DFT results

DFT-PBE run on GeGa₂Te₄ (I-4m2) finished: conventional cell volume (14 atoms) = 390.8 Å³